DFT results

| Crystal | Space group | Case | Method | Remark | Result |
|---|---|---|---|---|---|
| α-BiTaO₄ (100) covered by orthorhombic Nb₂C (100) | - | - | r²SCAN+rVV10 | - | shortest distance across 1.90 Å |
| TaN | I41md | - | DFT-r2SCAN | - | elastic constant (C11) 783 GPa; elastic constant (C12) 167 GPa; elastic constant (C13) 157 GPa; elastic constant (C33) 709 GPa; elastic constant (C44) 249 GPa; elastic constant (C66) 263 GPa |
| hexagonal samarium ruthenium boride (SmRu₃B₂) | P6/mmm | - | DFT-r2SCAN | - | reflectance (450 nm) 44 %; reflectance (550 nm) 43 %; reflectance (633 nm) 57 %; reflectance (650 nm) 59 % |
| tetragonal NaBaSeF | P4/nmm | - | r²SCAN+rVV10 shifted to the HSE06 gap | - | refractive index at 589 nm (across c) 2.06; refractive index at 589 nm (along c) 2.02 |
| hexagonal radium lead oxide (RaPb₃O₄) | P-62c | - | DFT-r2SCAN | - | field gradient Vzz (Ra) -13.7 ×10²¹ V/m²; field gradient's asymmetry (Ra) 0.00; field gradient Vzz (Pb) -42.8 ×10²¹ V/m²; field gradient's asymmetry (Pb) 0.50 |
| C16H10Cl4O6Zn | P-1 | - | DFT-HSE06 | - | calculated band gap 4.28 eV |
| ordered Hf₀.₅Zr₀.₅O₂ | Pc | Ga substituting for Hf adjacent to Mg substituting for Hf, modeled as an ordered alloy | DFT-HSE06 | the host may rearrange around Ga_Hf–Mg_Hf(0); the host may rearrange around Mg_Hf(0) | binding energy (positive if they attract) (between neutral defects) 1.07 eV |
| orthorhombic intermetallic Sr₃Au₉Ga₂ | Immm | - | DFT-r2SCAN | - | interband ε2 (3 eV) 6.4; interband ε2 (5 eV) 5.3 |
| orthorhombic intermetallic La₆CuGa₅ | Cmmm | - | DFT-r2SCAN | - | mean Bader basin volume (La) 24.8 Å³; mean Bader basin volume (Cu) 24.7 Å³; mean Bader basin volume (Ga) 29.2 Å³ |
| hexagonal manganese titanium oxide (Mn₃TiO₈) | P6₃mc | - | r²SCAN+U and HSE06 | - | static dielectric constant 18.8 |
| Au2GaBr6 | C2/c | - | r²SCAN+rVV10 | - | states at the Fermi level per eV per atom of its element (Au 5d) 0.37; states at the Fermi level per eV per atom of its element (Ga 4s) 0.002; states at the Fermi level per eV per atom of its element (Ga 4p) 0.007; states at the Fermi level per eV per atom of its element (Br 4p) 0.19 |
| double perovskite Ba₂MgMoO₆ | - | mobile holes (h⁺) | r²SCAN+SOC | - | highest power factor over relaxation time (300 K) 36 ×10¹⁰ W/(m K² s); highest power factor over relaxation time (600 K) 62 ×10¹⁰ W/(m K² s); highest power factor over relaxation time (900 K) 73 ×10¹⁰ W/(m K² s) |
| cubic intermetallic TiCoPtGa | F-43m | - | DFT-r2SCAN | - | volume 14.0 Å³/atom |
| cubic yttrium gallium aluminum oxide (Y₃Ga₃Al₂O₁₂) | Ia-3d | - | DFT-r2SCAN | - | bulk modulus 180 GPa |
| hexagonal chromium copper antimonide (Cr₂Cu₃Sb₄) | P6₃/mmc | - | DFT-r2SCAN | - | electrons per atom (filled shells, Cr 3d) 5.3; band centre from the Fermi level (filled shells, Cr 3d) -2.43 eV; electrons per atom (filled shells, Cu 3d) 9.8; band centre from the Fermi level (filled shells, Cu 3d) -3.36 eV; electrons per atom (filled shells, Sb 5s) 1.7; band centre from the Fermi level (filled shells, Sb 5s) -10.08 eV |
| monoclinic silver mercury selenide (AgHgSe) | C2/m | - | r²SCAN+rVV10 | - | electron mass (at 17° from [10−1]) 0.13 m_e; electron mass (along b) 0.64 m_e; electron mass (along [101]) 1.8 m_e |